Simulation summary

crystal & space group & theory & remark & result \\
\hline
Mn3Si & Fm-3m & SCAN & - & total magnetic moment per formula unit 1.0 μB \\
LiBe2BO4 & I-42m & r²SCAN & - & total spin moment 0.00 μB/formula unit \\
KInHf2N4 & R-3m & HSE06 & - & net magnetic moment 0.00 μB/formula unit \\
BaNi5Ga3 & P63/mmc & r²SCAN & - & magnetic moment 0.00 μB/formula unit \\
β-NbON & - & PBE & - & magnetic moment per formula unit 0.00 μB \\
intermetallic Ni5Pd & P4/mmm & HSE06 & another spin order may be lower & net magnetic moment 4.79 μB/formula unit \\
intermetallic K2SrIr & P-3m1 & r²SCAN & the magnetic order is undecided & net magnetic moment 0.00 μB per formula unit \\
alpha-NaFeO2-type KBiSe2 & - & r2SCAN+rVV10 & - & magnetic moment 0.00 μB/formula unit \\